{"compound": "Y6SbAs2Se3", "space_group": "C2/m", "method": "r2SCAN+rVV10", "unscreened intraband plasma energy [eV]": 4.05, "lowest of the three principal unscreened plasma energies [eV]": 3.54, "first (lowest) plasmon energy [eV]": 1.60, "optical transparency window width ΔE above the plasmon [eV]": 0.03, "solar absorptance of an opaque sample [%]": 55, "daylight transmittance of a 10 nm film [%]": 68}
{"compound": "SrPt3Cu2", "space_group": "P6/mmm, No. 191", "method": "r²SCAN", "unscreened intraband plasma energy [eV]": 3.95, "lowest of the three principal unscreened plasma energies [eV]": 3.90, "plasmonic figure of merit −ε′/ε″ at 633 nm": 0.25, "solar absorptance of an opaque sample [%]": 40, "daylight transmittance of a 10 nm film [%]": 20, "energy width ΔE of the hyperbolic window [eV]": 0.00}
{"compound": "Ag3F", "space_group": "Pmm2, No. 25", "method": "r²SCAN", "unscreened intraband plasma energy [eV]": 5.64, "lowest of the three principal unscreened plasma energies [eV]": 2.31, "first (lowest) plasmon energy [eV]": 2.88, "onset of interband transitions [eV]": 2.59, "optical transparency window width ΔE above the plasmon [eV]": 0.00, "solar absorptance of an opaque sample [%]": 36}
{"compound": "LaMg9Rh3", "space_group": "C2/m, No. 12", "method": "r²SCAN", "unscreened intraband plasma energy [eV]": 3.23, "lowest of the three principal unscreened plasma energies [eV]": 2.69, "first (lowest) plasmon energy [eV]": 11.49, "plasmonic figure of merit −ε′/ε″ at 633 nm": 0.52, "solar absorptance of an opaque sample [%]": 33, "daylight transmittance of a 10 nm film [%]": 29}
{"compound": "Sr2IrN2", "space_group": "I4/mmm, No. 139", "method": "r²SCAN", "unscreened intraband plasma energy [eV]": 1.60, "solar absorptance of an opaque sample [%]": 70, "daylight transmittance of a 10 nm film [%]": 61, "energy width ΔE of the hyperbolic window [eV]": 0.46, "interband ε2 averaged over 800–2500 nm": 5.6}
{"compound": "SrAg3Zn", "space_group": "P63/mmc", "method": "r²SCAN", "unscreened intraband plasma energy [eV]": 4.94, "lowest of the three principal unscreened plasma energies [eV]": 4.85, "first (lowest) plasmon energy [eV]": 7.68, "plasmonic figure of merit −ε′/ε″ at 633 nm": 1.4, "solar absorptance of an opaque sample [%]": 26, "daylight transmittance of a 10 nm film [%]": 38}
{"compound": "MoCo5", "space_group": "P-62m", "method": "r²SCAN", "unscreened intraband plasma energy [eV]": 3.97, "lowest of the three principal unscreened plasma energies [eV]": 3.77, "solar absorptance of an opaque sample [%]": 36, "daylight transmittance of a 10 nm film [%]": 11, "energy width ΔE of the hyperbolic window [eV]": 0.00, "interband ε2 averaged over 800–2500 nm": 48}
{"compound": "HfZr5", "space_group": "Cmmm, No. 65", "method": "r²SCAN", "unscreened intraband plasma energy [eV]": 5.82, "lowest of the three principal unscreened plasma energies [eV]": 5.49, "first (lowest) plasmon energy [eV]": 8.16, "plasmonic figure of merit −ε′/ε″ at 633 nm": 0.30, "solar absorptance of an opaque sample [%]": 36, "daylight transmittance of a 10 nm film [%]": 26}
{"compound": "Sr2Cu4SnSb3", "space_group": "P-4m2", "method": "r²SCAN", "unscreened intraband plasma energy [eV]": 3.31, "lowest of the three principal unscreened plasma energies [eV]": 2.27, "first (lowest) plasmon energy [eV]": 13.26, "solar absorptance of an opaque sample [%]": 48, "daylight transmittance of a 10 nm film [%]": 37, "energy width ΔE of the hyperbolic window [eV]": 0.19}
{"compound": "Ge5SbTe4", "space_group": "I4/mmm, No. 139", "method": "r2SCAN+rVV10", "unscreened intraband plasma energy [eV]": 3.88, "lowest of the three principal unscreened plasma energies [eV]": 3.04, "first (lowest) plasmon energy [eV]": 5.69, "plasmonic figure of merit −ε′/ε″ at 633 nm": 1.1, "solar absorptance of an opaque sample [%]": 20, "daylight transmittance of a 10 nm film [%]": 10}
{"compound": "Au12Zn3In", "space_group": "P4/mmm, No. 123", "method": "r²SCAN", "unscreened intraband plasma energy [eV]": 7.34, "lowest of the three principal unscreened plasma energies [eV]": 6.56, "plasmonic figure of merit −ε′/ε″ at 633 nm": 1.2, "solar absorptance of an opaque sample [%]": 22, "daylight transmittance of a 10 nm film [%]": 39, "energy width ΔE of the hyperbolic window [eV]": 0.00}
{"compound": "Zr2Ti3S2", "space_group": "C2/m, No. 12", "method": "r²SCAN", "unscreened intraband plasma energy [eV]": 2.75, "lowest of the three principal unscreened plasma energies [eV]": 2.40, "first (lowest) plasmon energy [eV]": 20.17, "solar absorptance of an opaque sample [%]": 42, "daylight transmittance of a 10 nm film [%]": 21, "energy width ΔE of the hyperbolic window [eV]": 0.00}